Computed values

ScAl<sub>3</sub>N<sub>4</sub> in P-43m was studied in HSE06 hybrid DFT, where its unit cell volume equals 90.89 Å³ and its number of atoms in the cell equals 8.

BaMn<sub>3</sub>O<sub>4</sub> in Cmmm was studied in PET-OMat-S (machine-learned potential), where its conventional cell volume (Z = 2) equals 276.0 Å³.

Within r²SCAN+rVV10, HfTe<sub>2</sub> in Pa-3 is found to have a unit cell volume (Z = 4) of 353.6 Å³.

Within r²SCAN+rVV10, ThTi<sub>2</sub>O<sub>6</sub> in C2/m is found to have a cell volume V of 230.0 Å³ and a number of atoms in the cell of 18.

Mg3Zn2O5 in I4/mmm was studied in DFT (PBEsol), where its conventional cell volume equals 190.1 Å³ and its number of formula units Z equals 2.

Within r²SCAN+rVV10, MnGe<sub>2</sub>S<sub>4</sub> in R-3m is found to have a volume of the unit cell (hexagonal axes) of 394.0 Å³ and a number of atoms in the cell of 21.

Within HSE06+D3, Sc<sub>2</sub>Cl<sub>2</sub>I<sub>3</sub>Br in P1 is found to have a unit cell volume of 286.7 Å³ and a number of formula units Z of 1.

Within PET-OMat-S (machine-learned potential), PbSnS<sub>3</sub> in Pnma is found to have a volume of the conventional unit cell of 503.8 Å³ and a number of atoms in the cell of 20.